Computed values

Formula	Functional	Result
Ni₃Ge (110) [Pm3̄m] on top of W (110) [Im3̄m], fit 2	r2SCAN+rVV10	work of separation 5.49 J/m^2; shortest distance across the interface 2.43 Å; contact potential difference -0.854 eV
Fddd Sc2S3(001) on Fd-3m Bi2Sn2O7(110)	r2SCAN+rVV10	work of separation 0.812 J/m^2; shortest distance across the interface 2.06 Å; potential step due to the interface dipole -0.0179 eV